Calculated properties

| compound | symmetry | functional | result |
|---|---|---|---|
| Gd$_2$W$_2$O$_9$ | P-1 | DFT-r2SCAN | C45 -3.1 GPa; C46 -4.9 GPa; C56 -0.2 GPa |
| Nb$_2$MoRh | P4/mmm | DFT-r2SCAN | C11 339 GPa; C12 187 GPa; C13 160 GPa; C33 355 GPa; C44 68.7 GPa; C66 62.7 GPa |